Calculated properties

hexagonal close-packed silver, initial structure: hcp / MACE-MPA-0 (machine-learned potential) / energy relative to the fcc structure: 1.78 meV/atom